Simulation summary

formula  functional  result
gamma′-V$_{2}$O$_{5}$  r2SCAN  cell volume V (Z = 4) 385.6 Å³
EuGe2-type CaSi$_{2}$  RPBE  unit-cell volume (3 atoms) 66.98 Å³; volume per atom 22.33 Å³